Simulation summary

- H1 O4 Ra5 in C2/m: r2SCAN meta-GGA radium 6d density of states at the Fermi energy per eV per radium atom 0.49, oxygen 2p density of states at the Fermi energy per eV per oxygen atom 0.013, hydrogen 1s density of states at the Fermi energy per eV per hydrogen atom 0.003
- Ir6 Rh1 Sc1 in Fm-3m: r2SCAN meta-GGA scandium 3d density of states at the Fermi energy per eV per scandium atom 0.25, rhodium 4d density of states at the Fermi energy per eV per rhodium atom 0.62, iridium 5d density of states at the Fermi energy per eV per iridium atom 0.63
- Al1 Au1 Cu2 in P4/mmm: r2SCAN meta-GGA copper 3d density of states at the Fermi energy per eV per copper atom 0.098, gold 5d density of states at the Fermi energy per eV per gold atom 0.091, aluminum 3p density of states at the Fermi energy per eV per aluminum atom 0.48
- Al2 Cu3 Hf2 Pd1 in P3m1: r2SCAN meta-GGA hafnium 5d density of states at the Fermi energy per eV per hafnium atom 0.60, palladium 4d density of states at the Fermi energy per eV per palladium atom 0.14, copper 3d density of states at the Fermi energy per eV per copper atom 0.088, aluminum 3p density of states at the Fermi energy per eV per aluminum atom 0.25
- Ti5Au2Si2 in Cmce: r2SCAN meta-GGA titanium 3d density of states at the Fermi energy per eV per titanium atom 1.19, gold 5d density of states at the Fermi energy per eV per gold atom 0.15, silicon 3p density of states at the Fermi energy per eV per silicon atom 0.049
- SrMg2CoGa in P4/mmm: r2SCAN meta-GGA strontium 4d density of states at the Fermi energy per eV per strontium atom 0.80, cobalt 3d density of states at the Fermi energy per eV per cobalt atom 0.46, gallium 4s density of states at the Fermi energy per eV per gallium atom 0.013, gallium 4p density of states at the Fermi energy per eV per gallium atom 0.21
- Al4 C1 O3 Ti8 in P-3m1: r2SCAN meta-GGA titanium 3d density of states at the Fermi energy per eV per titanium atom 0.94, aluminum 3p density of states at the Fermi energy per eV per aluminum atom 0.083, carbon 2p density of states at the Fermi energy per eV per carbon atom 0.025, oxygen 2p density of states at the Fermi energy per eV per oxygen atom 0.19
- ScMg2Rh in Cmcm: r2SCAN meta-GGA scandium 3d density of states at the Fermi energy per eV per scandium atom 0.89, rhodium 4d density of states at the Fermi energy per eV per rhodium atom 0.33